First-principles data

Sc8CSe3S3 (R-3m); DFT-r2SCAN; E_hull 38 meV atom⁻¹; atomization energy per atom 5.46 eV/atom; DOS at the Fermi level 0.53 per eV per atom; Sommerfeld parameter γ from the bare DOS at EF 18.6 mJ/(mol K²); ρ 4.02 g/cm3
AlMn₃Ti₄ (P4/mmm); DFT-r2SCAN; E_hull 24 meV atom⁻¹; atomization energy per atom 4.22 eV/atom; DOS at the Fermi level 0.52 per eV per atom; Sommerfeld parameter γ from the bare DOS at EF 9.68 mJ/(mol K²); ρ 5.59 g/cm3
Hf2PbC (P63/mmc); DFT-r2SCAN; E_hull 0.0 meV atom⁻¹; atomization energy per atom 6.51 eV/atom; DOS at the Fermi level 0.36 per eV per atom; Sommerfeld parameter γ from the bare DOS at EF 3.40 mJ/(mol K²); ρ 13.32 g/cm3; formation energy with SOC -0.731 eV/atom
Ni₁₂CoMn₃ (P4/mmm); DFT-r2SCAN; E_hull 2 meV atom⁻¹; atomization energy per atom 4.54 eV/atom; DOS at the Fermi level 0.63 per eV per atom; Sommerfeld parameter γ from the bare DOS at EF 23.7 mJ/(mol K²); ρ 8.72 g/cm3
Ni₃Sb₂S₂ (C2/m); DFT-r2SCAN; E_hull 29 meV atom⁻¹; atomization energy per atom 3.90 eV/atom; DOS at the Fermi level 0.29 per eV per atom; Sommerfeld parameter γ from the bare DOS at EF 4.76 mJ/(mol K²); ρ 6.61 g/cm3; formation energy with SOC -0.330 eV/atom
ZnPtSr₂ (R3m); r2SCAN+rVV10; E_hull 0.0 meV atom⁻¹; atomization energy per atom 3.53 eV/atom; DOS at the Fermi level 0.52 per eV per atom; Sommerfeld parameter γ from the bare DOS at EF 4.88 mJ/(mol K²); ρ 5.57 g/cm3; formation energy with SOC -0.587 eV/atom
ordered Sr₀.₅Ca₀.₅IrN (P4̄m2); DFT-r2SCAN; E_hull 0.0 meV atom⁻¹; atomization energy per atom 5.36 eV/atom; DOS at the Fermi level 0.26 per eV per atom; Sommerfeld parameter γ from the bare DOS at EF 1.83 mJ/(mol K²); ρ 8.52 g/cm3; formation energy with SOC -0.735 eV/atom
Ba2GaSbAs (P21/m); r2SCAN+rVV10; E_hull 87 meV atom⁻¹; atomization energy per atom 3.70 eV/atom; DOS at the Fermi level 0.42 per eV per atom; Sommerfeld parameter γ from the bare DOS at EF 4.90 mJ/(mol K²); ρ 5.21 g/cm3; formation energy with SOC -1.030 eV/atom
Y2Co2In (Cmmm); DFT-r2SCAN; E_hull 13 meV atom⁻¹; atomization energy per atom 4.36 eV/atom; DOS at the Fermi level 0.51 per eV per atom; Sommerfeld parameter γ from the bare DOS at EF 5.95 mJ/(mol K²); ρ 6.48 g/cm3
AlZr₂C MAX phase; DFT-r2SCAN; E_hull 47 meV atom⁻¹; atomization energy per atom 6.39 eV/atom; DOS at the Fermi level 0.29 per eV per atom; Sommerfeld parameter γ from the bare DOS at EF 2.76 mJ/(mol K²); ρ 5.29 g/cm3; vs observed: density 5.3 g/cm³ (theoretical density from lattice parameters)
LaAuAl4Ge2 (R-3m); DFT-r2SCAN; E_hull 0.0 meV atom⁻¹; atomization energy per atom 4.23 eV/atom; DOS at the Fermi level 0.20 per eV per atom; Sommerfeld parameter γ from the bare DOS at EF 3.84 mJ/(mol K²); ρ 5.87 g/cm3; formation energy with SOC -0.566 eV/atom
ZnCuZrHf (P4mm); DFT-r2SCAN; E_hull 70 meV atom⁻¹; atomization energy per atom 4.53 eV/atom; DOS at the Fermi level 0.71 per eV per atom; Sommerfeld parameter γ from the bare DOS at EF 6.72 mJ/(mol K²); ρ 9.41 g/cm3; formation energy with SOC -0.182 eV/atom